Al4AuCuSc6 [I4/mmm]
functional: r2SCAN+SOC
unit cell volume: 454.2 Å³
number of atoms in the cell: 24

GeO4Ti [Cmmm]
functional: rigid-ion Morse (force field)
unit cell volume: 119.1 Å³
number of atoms in the cell: 12

HoNbO6Sr2 [I4/m]
functional: r2SCAN
unit cell volume (20 atoms): 280.8 Å³
volume per atom: 14.04 Å³

Si6TiV2 [C222]
functional: PBEsol
unit cell volume (18 atoms): 231.8 Å³

AlAsInP [R3m]
functional: GFN1-xTB (tight binding)
unit cell volume (hexagonal axes): 284.1 Å³
number of atoms in the cell: 12

Sr2TiSnO6 [Pmm2]
functional: SevenNet-l3i5 (machine-learned potential)
unit cell volume: 131.6 Å³
number of formula units Z: 1
volume per atom: 13.16 Å³

CGaHfW [P-3m1]
functional: PET-OMAD-S (machine-learned potential)
unit cell volume (Z = 2): 115.5 Å³
volume per atom: 14.43 Å³

Li2SrMg2 [R-3m]
functional: r2SCAN
unit cell volume (hexagonal axes): 404.2 Å³
number of atoms in the cell: 15
volume per atom: 26.95 Å³

diiron arsenide [P4/nmm]
functional: LDA
unit cell volume (Z = 2): 70.83 Å³

GaIn2P3 [Imm2]
functional: PET-MAD-S 1.6 (machine-learned potential)
unit cell volume: 285.3 Å³
number of formula units Z: 2

α-germanium(II) telluride
functional: vdW-DF-cx
unit cell volume (hexagonal axes, 6 atoms): 159.7 Å³

AlB2N3 [I-4m2]
functional: PET-MAD-S 1.6 (machine-learned potential)
unit cell volume: 87.20 Å³
number of atoms in the cell: 12
volume per atom: 7.267 Å³

cubic perovskite CsF3Hg
functional: r2SCAN
unit cell volume: 96.45 Å³
number of atoms in the cell: 5

MgZnSn [P63mc]
functional: AM05
unit cell volume (6 atoms): 125.5 Å³

Cu2In3Ti3 [P-62m]
functional: PET-OMat-S (machine-learned potential)
unit cell volume (8 atoms): 140.7 Å³
volume per atom: 17.59 Å³

cubic SrSnO3 [Pm-3m]
functional: mBEEF
unit cell volume (5 atoms): 67.65 Å³

CuOSc2Zr [P4/mmm]
functional: r2SCAN
unit cell volume (Z = 1): 81.46 Å³
volume per atom: 16.29 Å³

AlCs2GaS4 [C2]
functional: PBEsol
unit cell volume: 543.3 Å³
number of atoms in the cell: 16

I2MoP2V [P-6m2]
functional: LDA
remark: doubtful
unit cell volume (Z = 1): 130.2 Å³

AlGaN2 [P3m1]
functional: r2SCAN
unit cell volume: 87.31 Å³
number of formula units Z: 2

magnesium silicon diphosphide [Pna21]
functional: PBEsol
unit cell volume (Z = 4): 333.4 Å³
volume per atom: 20.84 Å³

TaIrCu4 [F-43m]
functional: MS-PBEl
unit cell volume: 298.3 Å³
number of atoms in the cell: 24

BiS3Sb3Te3 [Pm]
functional: rev-vdW-DF2
unit cell volume: 295.1 Å³
number of formula units Z: 1

C2HfTi [P4/mmm]
functional: MACE-MPA-0 (machine-learned potential)
unit cell volume: 46.29 Å³
number of formula units Z: 1